Fe2PtNi in Pmmm by LDA => cell volume V 47.04 Å³, number of formula units Z 1
RbBi2Br7 in P-1 by r2SCAN+rVV10 => cell volume V 699.0 Å³, number of atoms in the cell 20
DyGa in Cmcm by r2SCAN => cell volume V 189.0 Å³, number of atoms in the cell 8
Zr3SSe5 in P31m, trigonal by PET-OMAD-S+D3(BJ) (machine-learned potential) => cell volume V (9 atoms) 200.6 Å³